## RbLiF2 in C2/c
PBE results
volume of the unit cell: 530.9 Å³
number of formula units Z: 8
volume per atom: 16.59 Å³

## Hf4Zr2CoBi2 in Amm2
HSE06 results
volume of the unit cell (Z = 2): 385.1 Å³
volume per atom: 21.39 Å³